According to DFT-PBE, the (11-20) surface plane of trigonal PtNiAl3 [P3m1] (8.3 Å thick film) has a density of states within about 0.2 eV of the Fermi level of 0.348 states/eV per atom.

At the rev-vdW-DF2 level, Na4Br3Cl [Pm-3m] (at 1 GPa) shows a volume of 24 Å³/atom.

According to MACE-MPA-0 (machine-learned potential), phosphorus at the silicon position (site 2 of 2) in trigonal ordered Ge0.75Si0.25 [P3m1] (sublattice concentration 1/8) has a substitution energy of 0.0 eV.

At the DFT-PBEsol level, cubic Tl2SiF6 [Fm-3m] shows a lowest optical phonon at the zone centre (negative if imaginary) of 43.77 cm⁻¹.